Calculations on Au on Ba's site in BaSr4Au2O8 (I4/mmm) with HSE06 yield a charge-state transition level (0/+1) referenced to the VBM of 1.32 eV, a charge-state transition level (0/+1) under the CBM of 1.70 eV, a charge-state transition level (-1/0) referenced to the VBM of 1.43 eV, a charge-state transition level (-1/0) under the CBM of 1.59 eV, a charge-state transition level (-2/-1) referenced to the VBM of 2.95 eV and a charge-state transition level (-2/-1) under the CBM of 0.06 eV.
Calculations on scandium tin telluride (ScSnTe) (No. 129) with LDA yield a softest optical mode frequency at q = 0 (negative if unstable) of 38.64 cm⁻¹.
Calculations on Si<sub>O</sub> in zirconium oxide (ZrO<sub>2</sub>) (No. 29) (site 4a: 0.13 0.43 0.36) with HSE06 (remark: further charges may be stable) yield a charge-state transition level (+2/+4) referenced to the VBM of 3.47 eV, a charge-state transition level (+2/+4) under the CBM of 2.03 eV, a charge-state transition level (0/+2) referenced to the VBM of 3.94 eV, a charge-state transition level (0/+2) under the CBM of 1.56 eV, a charge-state transition level (-2/0) referenced to the VBM of 4.55 eV and a charge-state transition level (-2/0) under the CBM of 0.95 eV.
With r²SCAN, we obtain for thallium protactinium tungsten oxide (TlPaWO<sub>6</sub>) (No. 74) a mean Bader charge on thallium atoms of 0.85 e, a mean Bader charge on protactinium atoms of 3.02 e, a mean Bader charge on tungsten atoms of 3.21 e and a mean Bader charge on oxygen atoms of -1.18 e.
Calculations on the Mg-Sc-Ru compound MgSc<sub>3</sub>Ru<sub>2</sub> (No. 123) with vdW-DF-cx yield a calculated VBM–CBM gap of 0.00 eV.
With r²SCAN, we obtain for Zr<sub>4</sub>B<sub>2</sub>BiS (No. 187) a net magnetization of 0.00 μB/atom.
Calculations on N<sub>S</sub> in wurtzite-stannite Cu<sub>2</sub>MgSiS<sub>4</sub> (2a site at x = 0, y = 0.7, z = 0.34, growth conditions giving the lowest defect formation energy) with r2SCAN with HSE06 band edges (remark: further charges may be stable) yield a defect formation energy at mid-gap of 1.68 eV.
With r²SCAN, we obtain for amorphous Co<sub>60</sub>Hf<sub>19</sub>Nb<sub>16</sub>Si<sub>5</sub> (at.%) (remark: a learned potential made the glass; this method failed its lab check) a phonon contribution to the thermal conductivity at room temperature of 0.57 W/(m K).
Calculations on magnesium manganese vanadium oxide (Mg<sub>2</sub>MnVO<sub>6</sub>) (No. 1) with r2SCAN+U shifted to the HSE06 gap yield a static refractive index n(0) of 2.46, an optical permittivity ε<sub>opt</sub> of 6.05, a refractive index at 589 nm of 3.05, a birefringence Δn at long wavelengths of 0.287, a 589 nm birefringence of 0.825 and a direct optical absorption onset E<sub>onset</sub> at 1 μm⁻¹ of 1.96 eV.
Calculations on tantalum platinum selenide (TaPt<sub>3</sub>Se<sub>8</sub>) (No. 12) (at a pressure of 2 GPa) with r2SCAN+D3(BJ) yield a d<sub>max</sub> from Se to its first coordination shell of 2.598 Å and a dilatation ΔV/V of -5.396 %.
With r2SCAN+rVV10, we obtain for silver gallium selenide (AgGa<sub>5</sub>Se<sub>8</sub>) (No. 111) (300 K) a κ<sub>L</sub> along a of 4.0 W/(m K), a phonon thermal conductivity along b of 4.0 W/(m K) and a lattice thermal conductivity along the c axis of 1.0 W/(m K).
Calculations on lanthanum aluminum selenide (La<sub>9</sub>Al<sub>5</sub>Se<sub>21</sub>) (No. 146) with r2SCAN+U, at the ground state's structure yield a Ce(III) 5d level depth below E<sub>C</sub> (est.) of 0.15 eV.
With PET-OMat-S (machine-learned potential), we obtain for lanthanum iron germanide (La<sub>3</sub>FeGe) (No. 99) a heat of formation of -0.23 eV per atom.
Calculations on Zr<sub>2</sub>PbGeS<sub>6</sub>Se<sub>2</sub> (No. 8) with rVV10 yield a V/N of 24.3 A^3/atom.
Calculations on the Mg-Ni-In compound Mg<sub>2</sub>Ni<sub>2</sub>In (No. 71) with r²SCAN yield an imaginary part of the interband dielectric function at 3 eV of 18 and an imaginary part of the interband dielectric function at 5 eV of 5.2.
Calculations on Sr5As4 (Cmce) with r2SCAN+rVV10 yield an electron effective mass along c of 0.60 mₑ, an effective mass of electrons along the crystallographic b axis of 0.88 mₑ and a conduction-band effective mass along a of 4.1 mₑ.
Calculations on Ni<sub>2</sub>InSeS<sub>2</sub> (No. 9) with r²SCAN yield a VBM-referenced center of mass of the occupied Se 4p partial DOS of -3.92 eV, a S 3p PDOS per atom integrated over occupied states of 4.7 and a VBM-referenced center of mass of the occupied S 3p partial DOS of -4.55 eV.
With r2SCAN with HSE06 band edges, we obtain for interstitial Na in rutile TiO2 (P42/mnm) (remark: further charges may be stable) a charge-state transition level (0/+1) referenced to the VBM of 3.23 eV and a charge-state transition level (0/+1) under the CBM of 0.15 eV.
Calculations on the Sr-Pt-Al compound SrPtAl<sub>2</sub> (No. 160) with MS2 yield a N(E) within ~0.2 eV of E<sub>F</sub> of 0.516 states/eV per atom and a mean Fermi velocity ⟨v<sub>F</sub>⟩ of 5.358 10⁵ m/s.
Calculations on bismuth ruthenium oxide (BiRuO<sub>4</sub>) (No. 7) with r2SCAN shifted to the HSE06 gap yield a static refractive index n(0) of 3.52, an optical permittivity ε<sub>opt</sub> of 12.4, a refractive index at 589 nm of 3.84, a birefringence Δn at long wavelengths of 0.653, a 589 nm birefringence of 0.890 and a direct optical absorption onset E<sub>onset</sub> at 1 μm⁻¹ of 1.45 eV.
Calculations on Cu<sub>2</sub>ZnGeTeS<sub>3</sub> (No. 8) with HSE06 yield a calculated smallest direct gap of 1.17 eV.
Calculations on LaBi (100) [Fm-3m]/Li<sub>3</sub>Sb (110) [Fm-3m], coincidence cell 2 with r2SCAN+rVV10 with HSE06 band edges (remark: this method failed a lab check: a barrier's change between two metals on one substrate) yield a barrier height Φ<sub>Bn</sub> of 0.544 eV and a barrier height Φ<sub>Bp</sub> of 0.484 eV.
With r²SCAN, we obtain for the Ni-Pd-Zn compound NiPd<sub>4</sub>Zn (No. 123) an avg. Bader vol. (Ni) of 10.6 Å³, an avg. Bader vol. (Pd) of 15.6 Å³ and an avg. Bader vol. (Zn) of 10.6 Å³.
With r²SCAN, we obtain for BaAgAu3 (Cmcm) a 450 nm reflectance of 50 %, a 550 nm reflectance of 53 %, a 633 nm reflectance of 55 % and a 650 nm reflectance of 56 %.
Calculations on barium tungsten titanium oxide (Ba<sub>2</sub>WTiO<sub>6</sub>) (No. 225) with PBEsol+DMFT yield a max. long-lived d moment (PM state) of 0.115 Bohr magnetons, a largest instantaneous d-shell magnetic moment of 1.308 Bohr magnetons and a m*/m<sub>band</sub> of 1.097.
Calculations on electrons as charge carriers in InGeS<sub>3</sub> (No. 12) with HSE06 + SOC yield a maximum S²σ/τ at room temperature for abs(S) ≥ 100 μV/K of 8.0 ×10¹⁰ W/(m K² s).
With r²SCAN, we obtain for C<sub>12</sub>H<sub>10</sub>Br<sub>2</sub>CdN<sub>4</sub>S<sub>2</sub> (No. 15) an electronic band gap at the r2SCAN level without SOC of 1.47 eV.
With PBEsol, we obtain for a neutral Hf interstitial in HfZr3O8 (C222) (36-atom cell) (remark: doubtful: a label or description may not fit the structure that was computed) a calculated width of the largest electronic gap close to E<sub>F</sub> of 2.859 eV and a calculated energy of the lowest unoccupied state relative to the highest occupied state of 0.207 eV.
Calculations on yttrium nickel gallium germanide (Y<sub>2</sub>Ni<sub>3</sub>GaGe<sub>4</sub>) (No. 115) with r²SCAN yield an elastic stiffness constant C<sub>11</sub> of 185 GPa, an elastic stiffness constant C<sub>12</sub> of 62.9 GPa, an elastic stiffness constant C<sub>13</sub> of 105 GPa, an elastic stiffness constant C<sub>33</sub> of 169 GPa and an elastic stiffness constant C<sub>66</sub> of 49.1 GPa.
With PBEsol, we obtain for Ta<sub>Pt</sub> (site 1 of 2) in Pt-Al compound Pt<sub>3</sub>Al (No. 140) (1 of 24 replaced) a N(E) within ~0.4 eV of E<sub>F</sub> of 0.457 states/eV per atom.
With PET-MAD-S 1.6 (machine-learned potential), we obtain for the (110) face of Ti-Mo-Cu compound Ti<sub>2</sub>MoCu (No. 123) (film 6.7 angstroms in thickness) a specific surface energy of 2.36 J m⁻².
With r2SCAN+rVV10, we obtain for YPSe<sub>3</sub>S (No. 2) a density of states effective mass of holes of 4.6 mₑ, a hole effective density of states (Nv) at room temperature of 2.5e+20 cm^-3 and an energy offset between the first and second valence bands of 0.23 eV.